Simulation summary

## Zn2GaPN4 in I-4
r2SCAN results
C16: 0.4 GPa

## Zr2NbGe2 in No. 127
r2SCAN results
C11: 285 GPa
C12: 95.9 GPa
C13: 92.1 GPa
C33: 230 GPa
C44: 112 GPa
C66: 92.7 GPa

## Y12Ni6Bi in No. 204
r2SCAN results
C11: 98.9 GPa
C12: 38.5 GPa
C44: 27.1 GPa

## ScMnFe in No. 74
r2SCAN results
C44: 59.3 GPa
C55: 54.0 GPa
C66: 33.7 GPa

## LiAlH4 (LAH) in No. 88
r²SCAN+rVV10 results
C11: 64.9 GPa
C12: 11.3 GPa
C13: 10.4 GPa
C33: 44.4 GPa
C44: 12.6 GPa
C66: 18.4 GPa

## AgMgInSe3 in No. 8
r²SCAN+rVV10 results
C44: 17.1 GPa
C55: 14.4 GPa
C66: 9.1 GPa
C15: -2.3 GPa
C25: -4.8 GPa
C35: 6.1 GPa

## RbCdAuS2 in No. 54
r²SCAN+rVV10 results
C11: 41.6 GPa
C12: 24.1 GPa
C13: 16.3 GPa
C22: 37.3 GPa
C23: 23.8 GPa
C33: 27.4 GPa

## SrGeN2 in No. 122
r2SCAN results
C11: 277 GPa
C12: 73.8 GPa
C13: 86.9 GPa
C33: 121 GPa
C44: 78.8 GPa
C66: 39.3 GPa